Simulation summary

α-MgH2 (P42/mnm), +4.5% shear strain between [001] and [100] / AM05 / energy relative to the unstrained cell 2.283 meV/atom / shear stress 1.578 GPa
SrGeSe2 (Cc) / r2SCAN+rVV10 / change of the mean refractive index with pressure 97.04 10⁻³ per GPa / largest acousto-optic figure of merit for longitudinal sound 329.33 10⁻¹⁵ s³/kg / largest Brillouin figure n⁷p²/ρv 6194 10⁻⁹ m² s/kg